Crystal  Space group  Method  Result
SrIn2Se2S2  No. 66  r²SCAN+rVV10 and r²SCAN  electron Frohlich coupling 0.924; electron polaron binding 26 meV; electron polaron mass 0.30 m_e; hole Frohlich coupling 1.70; hole polaron binding 50 meV; hole polaron mass 1.2 m_e
InGaWO6  P-31c  r2SCAN  electron Frohlich coupling 3.14; electron polaron binding 219 meV; electron polaron mass 3.3 m_e; mean longitudinal polar phonon 66 meV
BaLaCuSe2S  Cmcm  r²SCAN+rVV10 and r²SCAN  electron Frohlich coupling 1.52; electron polaron binding 38 meV; electron polaron mass 0.78 m_e; hole Frohlich coupling 1.84; hole polaron binding 46 meV; hole polaron mass 1.2 m_e
CuGaCl4  No. 112  r2SCAN  electron Frohlich coupling 2.15; electron polaron binding 48 meV; electron polaron mass 0.76 m_e; hole Frohlich coupling 6.18; mean longitudinal polar phonon 22 meV
Zn2GaPN4  I-4  r2SCAN  electron Frohlich coupling 0.660; electron polaron binding 58 meV; electron polaron mass 0.34 m_e; hole Frohlich coupling 1.27; hole polaron binding 113 meV; hole polaron mass 1.4 m_e
Ag2ZnF8  P21/c  r2SCAN  electron Frohlich coupling 3.49; electron polaron binding 129 meV; mean longitudinal polar phonon 36 meV
minrecordite CaZn(CO3)2  -  r2SCAN  electron Frohlich coupling 4.27; electron polaron binding 241 meV; electron polaron mass 3.1 m_e; hole Frohlich coupling 6.97; mean longitudinal polar phonon 54 meV
wurtz-stannite Li2CdSnS4  -  r2SCAN  electron Frohlich coupling 0.892; electron polaron binding 35 meV; electron polaron mass 0.34 m_e; hole Frohlich coupling 1.97; hole polaron binding 79 meV; hole polaron mass 2.2 m_e
ilmenite-type ZnSnO3  No. 148  r2SCAN  electron Frohlich coupling 1.14; electron polaron binding 74 meV; electron polaron mass 0.28 m_e; hole Frohlich coupling 4.45; hole polaron binding 308 meV; mean longitudinal polar phonon 64 meV
In2TiO5  Pnma  r2SCAN  electron Frohlich coupling 1.25; electron polaron binding 92 meV; electron polaron mass 0.40 m_e; mean longitudinal polar phonon 72 meV
LiNd2HO3  No. 71  r2SCAN  electron Frohlich coupling 1.68; electron polaron binding 116 meV; electron polaron mass 0.71 m_e; hole Frohlich coupling 2.63; hole polaron binding 188 meV; hole polaron mass 2.0 m_e
ScInS2  P63/mmc  r2SCAN  electron Frohlich coupling 1.34; electron polaron binding 35 meV; electron polaron mass 0.53 m_e; hole Frohlich coupling 1.24; hole polaron binding 32 meV; hole polaron mass 0.40 m_e
topaz-type Al2GeO4F2  -  r2SCAN  electron Frohlich coupling 1.84; electron polaron binding 170 meV; electron polaron mass 0.65 m_e; hole Frohlich coupling 4.50; hole polaron binding 432 meV; mean longitudinal polar phonon 90 meV
orthorhombic RuTe2  -  r2SCAN  electron Frohlich coupling 0.299; electron polaron binding 8.7 meV; electron polaron mass 0.90 m_e; hole Frohlich coupling 0.206; hole polaron binding 6.0 meV; hole polaron mass 0.42 m_e
Pb2CdO2Cl2  No. 12  r²SCAN+rVV10 and r²SCAN  electron Frohlich coupling 2.34; electron polaron binding 77 meV; electron polaron mass 0.82 m_e; hole Frohlich coupling 3.97; hole polaron binding 132 meV; hole polaron mass 3.6 m_e
SnSO4  No. 62  r²SCAN+rVV10 and r²SCAN  electron Frohlich coupling 4.28; electron polaron binding 186 meV; electron polaron mass 2.6 m_e; hole Frohlich coupling 5.87; mean longitudinal polar phonon 41 meV